DFT results

## CePd2Al [Pnma]
r2SCAN results
Ce 5d projected DOS at the Fermi level (states/eV per Ce atom): 0.53
Ce 4f projected DOS at the Fermi level (states/eV per Ce atom): 1.06
Pd 4d projected DOS at the Fermi level (states/eV per Pd atom): 0.14
Al 3p projected DOS at the Fermi level (states/eV per Al atom): 0.53

## Zn2NiV3O8 [C2]
r2SCAN+U results
lattice vibrational free energy at 50 K: 68 meV/atom
lattice vibrational free energy at 100 K: 67 meV/atom
lattice vibrational free energy at 200 K: 59 meV/atom
lattice vibrational free energy at 298 K: 45 meV/atom
lattice vibrational free energy at 600 K: -36 meV/atom
lattice vibrational free energy at 1000 K: -198 meV/atom

## YTiF7 [P21/c]
r2SCAN results
bulk elastic modulus: 57 GPa

## Sr2Sn [Pnma]
HSE06 results
calculated E_g (direct): 0.59 eV

## Y4RhIn [C2/c]
r2SCAN results
calculated band gap E_g: 0.00 eV

## CaAl2O4 [P21/m]
r2SCAN results
shear modulus μ: 100 GPa
elastic modulus (E): 251 GPa
Poisson's ratio ν: 0.25
density ρ: 3.63 g/cc
K: 168 GPa
elastic anisotropy (universal index): 0.85
experimental value: CaAl2O4 (P21/c): density 2.98 g/cm³

## Zr3Ni4Bi2Sb2 [I-42m]
HSE06 + spin-orbit coupling results
carrier concentration n = p in the undoped material at 300 K: 2.9e+14 cm⁻³
carrier concentration n = p in the undoped material at 600 K: 2.9e+17 cm⁻³
carrier concentration n = p in the undoped material at 900 K: 4e+18 cm⁻³

## CuC2S2O6F6 [P-1]
r2SCAN+rVV10 results
constant-volume specific heat (Cv, 298 K): 0.744 J g⁻¹ K⁻¹

## Mg2Cu3Si [R-3m]
PET-OMat-S (machine-learned potential) results
bulk elastic modulus: 94 GPa

## MgCd3Te4 [Pmm2]
PBEsol results
volume per atom: 34.0 Å^3/atom

## La3Se2S [I4/mmm]
r2SCAN+rVV10 results
avg. Bader vol. (La): 23.2 Å^3
avg. Bader vol. (Se): 32.0 Å^3
avg. Bader vol. (S): 29.3 Å^3

## delafossite AgAlO2 [R-3m]
r2SCAN shifted to the HSE06 gap results
RI at 589 nm (polarization ⊥ c): 2.36
refractive index n_c at 589 nm: 2.24

## Ga-1212 (Sr2PrCu2GaO7)
r2SCAN shifted to the HSE06 gap results
remark: 4f levels left out
absorption threshold for vertical transitions at α = 1 μm⁻¹: 3.22 eV
calculated absorption threshold measured from the band-gap energy: 0.54 eV
absorption threshold for vertical transitions at α = 10 μm⁻¹: 3.45 eV
coefficient of direct absorption for 589 nm light: 0.00 per μm
limiting efficiency of a 0.5-micrometre-thick solar cell based on the direct absorption spectrum: 2.2 %

## La3Pt3Bi4 [I-43d]
r2SCAN results
lattice parameter a: 10.23 angstrom
density ρ: 11.41 g/cc
mean nearest-neighbour distance: 2.942 angstrom
shortest Bi–neighbor distance in the first coordination shell: 2.861 angstrom
maximum distance from Bi to its first-shell neighbors: 2.861 angstrom

## MgGa2O4(001) surface [P4122], terminated by a half layer of Ga, with MgGaO4 beneath, from the bulk band edges
r2SCAN results
surface ionization energy: 6.75 eV

## Sc3Ru3AsP2 [P-62m]
r2SCAN results
CIELAB lightness L*: 74
a* (CIELAB colour): 3
yellowness (b*): -1
C*: 4

## HgIn4Sb4Se [R3m], on the lattice of HgIn4As4Se
HSE06 results
calculated smallest direct gap: 0.388 eV

## famatinite-type Cu3AsSe4
r2SCAN results
one-dimensional rms displacement of Cu atoms at 0 K: 0.052 angstrom
one-dimensional rms displacement of As atoms at 0 K: 0.042 angstrom
one-dimensional rms displacement of Se atoms at 0 K: 0.044 angstrom

## Ba2AuO3 [Immm]
MACE-MPA-0 (machine-learned potential) results
lowest optical phonon frequency at Γ (imaginary shown as negative): 56.21 cm⁻¹

## Pb2(SO4)F2 [C2/c], thallium-on-lead substitution (Tl_Pb), in the growth that favours it most
r2SCAN with HSE06 band edges results
ΔE_f(q = +1) with the Fermi energy at the VBM: -0.56 eV
ΔE_f(q = 0) with the Fermi energy at the VBM: 0.89 eV
ΔE_f(q = -1) with the Fermi energy at the VBM: 1.77 eV

## Y3Cu2Zn [P-3m1]
r2SCAN results
ΔH_f: -0.27 eV per atom

## Ti3O4 [I4/mmm]
r2SCAN results
shear modulus μ: 121 GPa
elastic modulus (E): 310 GPa

## BaGe2O5 [Cmce], chlorine-on-oxygen substitution (Cl_O), site 8e at 0.25 0.25 0.25, in the growth that favours it most
r2SCAN with HSE06 band edges results
ΔE_f(q = 0) with the Fermi energy at the VBM: 3.54 eV

## Li2YCl5 [Cmcm]
r2SCAN+rVV10 results
ΔH_f: -2.35 eV per atom

## full-Heusler Co2MnSi
r2SCAN results
maximum on-site magnetic moment: 3.08 Bohr magnetons
saturation magnetization: 1.34 T
absolute DOS spin polarization at E_F: 100 %
ferromagnetic stabilization energy relative to the lowest competing magnetic order: 182 meV per magnetic atom
experimental value: ordered moment 3.57 μB (Heusler, for Mn), saturation magnetisation 1.282 T (bulk)

## ordered V3Ge0.5Si0.5(201) surface [Pm-3]
r2SCAN results
surface energy: 2.42 J m-2

## Tl3NbSe4 [I-43m]
HSE06 with independent particles results
electronic contribution to the relative permittivity from HSE06 bands at the independent-particle level: 7.84
HSE06 absorption coefficient at 193 nm: 140.94 per μm

## Cu2InBS4 [I-4]
r2SCAN results
bulk elastic modulus: 92 GPa

## Mn2SiO4 olivine
r2SCAN+rVV10 results
μ_spin(Mn): 4.20 Bohr magnetons
experimental value: ordered moment 5 μB (orthorhombic, for Mn, 4.2 K)

## ordered Mg0.25Hg0.25Zn0.5S [I-42m]
r2SCAN results
ω_LO,max: 400 cm⁻¹

## Ga2BiP [I-42d], neutral gallium vacancy defect (Vac_Ga)
r2SCAN results
M_tot(with vacancy) − M_tot(pristine): 0.00 Bohr magnetons

## CoCrSbO6 [P42nm]
r2SCAN+U results
E_above_hull: 54 meV/atom
density ρ: 6.08 g/cc
ΔE_f with SOC: -1.636 eV per atom